First-principles data

Within r²SCAN+rVV10, In2GaBi (P21/m) is found to have a width of the photon-energy range with hyperbolic dispersion of 0.00 eV and a mean imaginary dielectric constant ε₂ due to interband transitions at wavelengths of 800 to 2500 nm of 74.
Within DFT-r2SCAN, the 155Gd nuclear gamma resonance (NGR) spectrum of Gd2AgSi3 (Imm2, No. 44) is found to have a site-averaged isomer shift δIS (rel. to SmPd3 source) of 0.60 mm/s.
Sr7CaMn4Fe4O24 (R3m, No. 160) was studied in r²SCAN+U, where its Mn 3d orbital occupancy per atom equals 4.8, its EF-referenced center of mass of the occupied Mn 3d partial DOS equals -4.09 eV, its Fe 3d orbital occupancy per atom equals 5.6, its EF-referenced center of mass of the occupied Fe 3d partial DOS equals -5.82 eV, its O 2p orbital occupancy per atom equals 5.1 and its EF-referenced center of mass of the occupied O 2p partial DOS equals -2.46 eV.
Within DFT-r2SCAN, Sr3Cu4Zn2 (C2/m) is found to have an interband part of Im ε(ω) at a photon energy of 3 eV of 4.4 and an interband part of Im ε(ω) at a photon energy of 5 eV of 3.8.
SbNSe (P2_1/c, No. 14) was studied in r²SCAN+rVV10, where its energy above the hull (EAH) equals 95 meV per atom, its cohesive energy equals 3.51 eV/atom, its D_calc equals 3.58 g/cm³ and its formation enthalpy with spin-orbit coupling equals -0.079 eV/atom.
Within HSE12, HfS2 (C2/m, No. 12) is found to have a calculated direct band gap of 2.285 eV.
CoCuAl2 (P4/mmm, No. 123) was studied in DFT-PBEsol, where its bulk modulus K equals 162 GPa.
Within DFT-r2SCAN, SiC (P-3m1, No. 164) is found to have a D_calc of 3.17 g/cm³, a formation energy with respect to competing phases of 103 meV per atom and a cohesive energy of 6.34 eV/atom. As measured, SiC (phase not stated) has a density of 3.17 g/cm³ (293 K) and a cohesive energy of 6.34 eV per atom.
Conduction electrons in C16H12Ag2N8 (P-1, No. 2) was studied in r²SCAN + SOC (remark: The electrons are so heavy that they may hop rather than move in bands, which the calculation assumes), where its Seebeck coefficient α for a doping density of 1e+18/cm³ at 300 K equals -670 μV K⁻¹, its Seebeck coefficient α for a doping density of 1e+19/cm³ at 300 K equals -471 μV K⁻¹, its Seebeck coefficient α for a doping density of 1e+20/cm³ at 300 K equals -274 μV K⁻¹ and its Seebeck coefficient α for a doping density of 1e+21/cm³ at 300 K equals -75 μV K⁻¹.
Within r²SCAN+rVV10, the (1 0 0) facet of YNiGe2 (Cmcm, No. 63) (d_slab = 4.0 Å) is found to have a vacuum work function of 4.08 eV.
Ba2YGaS5 (Cmc2_1, No. 36) was studied in r²SCAN+rVV10, where its bulk modulus K equals 47 GPa.
Within DFT-r2SCAN, Cu7Ag (C2/m) is found to have an E_form of 0.06 eV/atom.
Within SevenNet-l3i5 (machine-learned potential), Cs5AuO2Te (P4/mmm, No. 123) is found to have an elastic stiffness c44 of 3.34 GPa, a Poisson's ratio (Voigt–Reuss–Hill average) of 0.342, a polycrystalline longitudinal elastic wave velocity vl of 2.259 km/s, a transverse acoustic velocity vT in polycrystalline form of 1.107 km/s and a θD from elastic constants of 107.8 K.
Within DFT-r2SCAN, SrHgPb (P6_3mc, No. 186) is found to have a mean imaginary dielectric constant ε₂ due to interband transitions at wavelengths of 800 to 2500 nm of 21.
Within r²SCAN+rVV10, Na3Ac2BiS6 (C2/m, No. 12) is found to have a Bi 6s orbital occupancy per atom of 2.0, an occupied Bi 6s band center relative to the valence band maximum of -9.22 eV, a Bi 6p orbital occupancy per atom of 2.1, an Ac 6d orbital occupancy per atom of 1.8, an Ac 5f orbital occupancy per atom of 0.5 and an occupied Ac 5f band center relative to the valence band maximum of -2.38 eV.
V3Co (Pm-3n) (+2% uniaxial strain along [110]) was studied in MEAM (force field), where its E(ε) − E(0) equals 2.958 meV per atom and its uniaxial stress (tension positive) equals 3.681 GPa.